Simulation summary

- C₆H₃Cl₂OTl in P2₁/c: r2SCAN+rVV10 average Bader charge of Tl 0.76 e, average Bader charge of H 0.07 e, average Bader charge of C 0.14 e, average Bader charge of O -1.25 e, average Bader charge of Cl -0.29 e